Calculations on Rh2CuSb (space group Fm-3m) with r2SCAN yield a net spin magnetic moment including spin–orbit interaction of 0.22 μB per formula unit.
With r2SCAN+U shifted to the HSE06 gap, we obtain for radium chromium uranium oxide (Ra2CrUO6) (space group Fm-3m) a long-wavelength limit of the optical refractive index n∞ of 2.14, an optical permittivity ε_opt of 4.58, a refractive index at a wavelength of 589 nm of 2.19, a reciprocal dispersive power of 29, a photon energy at which the direct absorption coefficient reaches 1 μm⁻¹ of 4.40 eV and a computed absorption onset relative to the band gap of 0.51 eV.
Calculations on Nb4Ga2CN (space group P-3m1) with r2SCAN yield an EFG tensor eigenvalue Vzz for N of -0.57 ×10²¹ V/m², a N quadrupolar asymmetry parameter ηQ of 0.00, a magnitude of the N quadrupole coupling constant of 0.280 MHz and a max. NQR freq. (N) of 0.210 MHz.
With r2SCAN, we obtain for RbMn(CN)3 (space group P21/c) a magnetic Curie temperature of 97 K, a magnetic transition temperature from mean-field theory (MFT) of 141 K, a magnon bandwidth of 85 meV, a spin-wave stiffness of 171 meV Å² and an exchange stiffness coefficient of 1.0 pJ/m.
With RPA@PBEsol, we obtain for intermetallic FeRh2In (space group P4/mmm) (P4/mmm order with 33% unlike pairs) (remark: doubtful: it includes the strain energy of another functional's geometry) an energy relative to the ordered Fm-3m structure of 25.18 meV atom⁻¹.
Calculations on cubic LiGa(110)/orthorhombic LaYO3(001) with r2SCAN+rVV10 (remark: this method failed a lab check: work of separation) yield a work per unit area to separate the interface into two free surfaces of 1.50 J/m2.
Calculations on a Pb-for-Ag substitution (Pb_Ag) in intermetallic Mg5RhAg (space group P4/mmm) (1 in 4) with PBEsol yield an electronic density of states near the Fermi level (within about 0.4 eV) of 0.402 states/eV per atom.
Calculations on rubidium cobalt rhodium selenide (Rb3CoRh2Se6) (space group C2/m) with r2SCAN yield an electron DOS effective mass of 1.4 m_e, an effective density of states in the conduction band at 300 K of 4e+19 cm⁻³, a CB1–CB2 separation of 0.22 eV, a hole effective mass mp* of 1.5 m_e, a m*_DOS,h of 6.1 m_e and a valence band effective density of states Nv at 300 K of 3.8e+20 cm⁻³.